Simulation summary

strontium dioxide in Immm, No. 71, (010) face, 10.9 Å thick film by HISS => computed minimum direct band gap 3.999 eV
germanium(IV) sulfide in I-42d, No. 122, vacancy on the germanium sublattice (V_Ge) by r2SCAN with HSE06 band edges (remark: further charges may be stable) => ZPL energy for hole capture by the -2 charge state 2.23 eV, reorganisation energy λ for hole capture by a centre of charge -2 0.52 eV, mean phonon energy ħω for hole capture at q = -2 23 meV, lower bound on the Huang–Rhys factor S for hole capture in charge state -2 22.6, classical barrier ΔEb for non-radiative hole capture in the -2 charge state 1.43 eV, luminescence peak if a centre of charge -2 captures a hole radiatively 1.72 eV
β-oxygen, -2% equibiaxial strain in (0001) by rVV10 => net spin moment 1.00 Bohr magnetons per atom
BaMn2As2O8 in R-3, No. 148 by r2SCAN+U => highest magnetic moment on any atom 4.22 μ_B, volume magnetization μ0M 0.00 T, energetic preference for ferromagnetism over the lowest-lying alternative ordering -52.3 meV per magnetic atom
magnesium gallium arsenide (Mg3GaAs3) in Pnma, No. 62 by r2SCAN meta-GGA => computed bandgap energy 0.72 eV
amorphous Hf2Si2O5N2, interstitial H, mean over sites by HSE06 hybrid DFT (remark: this method missed its lab check in oxides; a learned potential made the glass; only 2 of 6 sites gave a value) => vertical defect level above Ev, charge state 0 to +1 2.42 eV, E_CBM − ε_vert(0→+1) 2.05 eV
stannite InZn2CuS4 in I-42m, No. 121, at a temperature of 600 K by r2SCAN meta-GGA => phonon frequency below which 50% of the heat is carried 42 cm^-1, phonon frequency below which 90% of the heat is carried 79 cm^-1
SnCdCu2Te3S in Cm, No. 8, indium atom occupying a cadmium lattice site (In_Cd) by r2SCAN+rVV10 with HSE06 band edges => (+/0) donor level above the valence band 0.71 eV, donor ionization energy (+/0) 0.02 eV